Computed values

formula  symmetry  functional  remark  result
CdClO2Sb  P21/m, No. 11  SevenNet-0+D3(BJ) (machine-learned potential)  -  conventional cell volume (Z = 2) 182.0 Å³
AlGaMn4  Cmmm, No. 65  SevenNet-l3i5 (machine-learned potential)  doubtful: it relaxed to a cell whose proportions differ from the given one's by over 8%  conventional cell volume (12 atoms) 146.4 Å³
MgHg4Se5  I-4  r²SCAN+rVV10  -  conventional cell volume 567.2 Å³; number of formula units Z 2; volume per atom 28.36 Å³
C9H10ClCuNO3P  P-1, No. 2  r²SCAN+rVV10  -  conventional cell volume 557.4 Å³; number of formula units Z 2